Calculated properties

At the r2SCAN+U level, Cl₆CrNa₃ (space group P3̄1c) shows a B_0 of 22 GPa. At the r2SCAN+rVV10 level, CuPS₃ (space group P4₂/mnm) shows a B_0 of 34 GPa. According to r²SCAN, P₃Re (space group Pnma) has a B_0 of 182 GPa. At the r²SCAN level, MoPd5Ag2 (space group I4/mmm) shows a B_0 of 166 GPa. At the GGA-PBEsol level, Ag₂SrTe₂ (space group I4/mmm) shows a B_0 of 50 GPa. At the r²SCAN level, IrLa₄Pt₂ (space group C2/m) shows a B_0 of 41 GPa. According to r²SCAN, MnZn₃ (space group P6₃/mmc) has a B_0 of 94 GPa. At the GGA-PBEsol level, Cd₅NiTi₂ (space group I4/mmm) shows a B_0 of 103 GPa. According to r²SCAN, M'-type O₄TaYb has a B_0 of 156 GPa. According to r²SCAN, CuSc₅Se₄ (space group I4/m) has a B_0 of 81 GPa. According to GGA-PBEsol, AuGaScTi (space group P4mm) has a B_0 of 117 GPa. At the r2SCAN+rVV10 level, yellow ITl shows a B_0 of 19 GPa. Experimentally, it has a bulk modulus of 17.1 GPa. At the r²SCAN level, P₃SSc₄ (space group Pm3̄m) shows a B_0 of 105 GPa. According to r²SCAN, TlAlF4 (space group C2/c) has a B_0 of 51 GPa. At the r2SCAN+rVV10 level, La6GeSb2 (space group Amm2) shows a B_0 of 50 GPa. At the PET-OMat-S (machine-learned potential) level, CuScY₂ (space group P4mm) shows a B_0 of 48 GPa. According to r²SCAN, CaRh3Ga2 (space group P6/mmm) has a B_0 of 141 GPa. According to r²SCAN, CaLa₂S₄Y (space group P2/m) has a B_0 of 81 GPa. According to r2SCAN+rVV10, BaY2Se3 (space group P-3m1) has a B_0 of 68 GPa. According to r²SCAN, Ru₂SbZn (space group Fm3̄m) has a B_0 of 211 GPa. According to r²SCAN, Cu₃Ge₄InSr₂ (space group P4̄m2) has a B_0 of 73 GPa. At the r²SCAN level, Cu₅MgO₈ (space group P1̄) shows a B_0 of 113 GPa. According to r²SCAN, La₂MgSn₉ (space group P4/mmm) has a B_0 of 56 GPa. According to r²SCAN, Au₃Pd₁₂Pt (space group P4/mmm) has a B_0 of 181 GPa. According to r²SCAN, Au₂NiY₈ (space group C2/m) has a B_0 of 56 GPa. At the r2SCAN+rVV10 level, C₄H₁₂O₁₄P₂Zn (space group P1̄) shows a B_0 of 29 GPa. At the r²SCAN level, BPd₆Y₂ (space group R3̄m) shows a B_0 of 147 GPa. At the r2SCAN+rVV10 level, As₅TeY₆ (space group C2/m) shows a B_0 of 81 GPa. According to PET-OMAD-S (machine-learned potential), CaNNbO₂ (space group P4mm) has a B_0 of 103 GPa. At the r2SCAN+rVV10 level, La2InBi5 (space group Cmmm) shows a B_0 of 57 GPa. According to vdW-DF-C09, AlLi₂Se₄Tl (space group I4̄) has a B_0 of 34 GPa. According to r²SCAN, Ba₄O₁₂Ta₂TiZn (space group P4/mmm) has a B_0 of 163 GPa.